Ba6AuP2 in C2/m by r2SCAN+rVV10 -> V_zz(P) 0.95 ×10²¹ V/m²
Y2ZrSe5 in Pnma by r²SCAN -> V_zz(Y) 3.17 ×10²¹ V/m², Y-site field-gradient asymmetry parameter 0.93, V_zz(Zr) 3.82 ×10²¹ V/m², Zr-site field-gradient asymmetry parameter 0.71, Zr quadrupolar coupling constant C_Q (absolute value) 16.2 MHz, highest NQR transition frequency for Zr 4.50 MHz
Li2Ti2Pt2GaAl in P-4m2 by r²SCAN -> V_zz(Li) -0.005 ×10²¹ V/m², Li-site field-gradient asymmetry parameter 0.69, Li quadrupolar coupling constant C_Q (absolute value) 0.0049 MHz, highest NQR transition frequency for Li 0.0027 MHz, V_zz(Ga) 0.32 ×10²¹ V/m², Ga-site field-gradient asymmetry parameter 0.00
Ba4PuNb3O12 in Im-3m by r2SCAN+U -> V_zz(Ba) 4.50 ×10²¹ V/m², Ba-site field-gradient asymmetry parameter 0.07, Ba quadrupolar coupling constant C_Q (absolute value) 25.7 MHz, highest NQR transition frequency for Ba 12.9 MHz, V_zz(Nb) -14.8 ×10²¹ V/m², Nb-site field-gradient asymmetry parameter 0.01
CsYZnCl6 in P312 by r2SCAN+rVV10 -> V_zz(Zn) -0.48 ×10²¹ V/m², Zn-site field-gradient asymmetry parameter 0.00, Zn quadrupolar coupling constant C_Q (absolute value) 1.41 MHz, highest NQR transition frequency for Zn 0.423 MHz, V_zz(Cl) -5.60 ×10²¹ V/m², Cl-site field-gradient asymmetry parameter 0.96
UNi4Al in F-43m by r²SCAN -> V_zz(U) 0.00 ×10²¹ V/m², V_zz(Ni) -5.55 ×10²¹ V/m², Ni-site field-gradient asymmetry parameter 0.00, Ni quadrupolar coupling constant C_Q (absolute value) 21.8 MHz, highest NQR transition frequency for Ni 10.9 MHz, V_zz(Al) 0.00 ×10²¹ V/m²
K4EuP2S8 in Ibam by r2SCAN+rVV10 -> V_zz(Eu) 3.90 ×10²¹ V/m², Eu-site field-gradient asymmetry parameter 0.56, Eu quadrupolar coupling constant C_Q (absolute value) 85.3 MHz, highest NQR transition frequency for Eu 24.3 MHz, V_zz(P) 1.29 ×10²¹ V/m², P-site field-gradient asymmetry parameter 0.40
BaCrF5 in C2/c by r2SCAN+U -> V_zz(Ba) -4.23 ×10²¹ V/m², Ba-site field-gradient asymmetry parameter 0.82, Ba quadrupolar coupling constant C_Q (absolute value) 24.2 MHz, highest NQR transition frequency for Ba 13.4 MHz, V_zz(Cr) 7.10 ×10²¹ V/m², Cr-site field-gradient asymmetry parameter 0.77